Calculated properties

| Formula | Symmetry | Theory | Remark | Result |
|---|---|---|---|---|
| t-HfO<sub>2</sub>(101) on a Pd(111) substrate | - | r2SCAN+rVV10 | an idealized interface; this method failed its lab check | inverse interface capacitance with frozen ions 0.1 m²/F; added equivalent oxide thickness with frozen ions 0.0 Å |
| TlPdTe | C2/m | r2SCAN+rVV10 | - | electrons per atom (filled shells, Tl 6s) 1.7; band centre from the Fermi level (filled shells, Tl 6s) -5.78 eV; electrons per atom (filled shells, Tl 6p) 1.3; electrons per atom (filled shells, Pd 4d) 9.3; band centre from the Fermi level (filled shells, Pd 4d) -3.10 eV; electrons per atom (filled shells, Te 5s) 1.8 |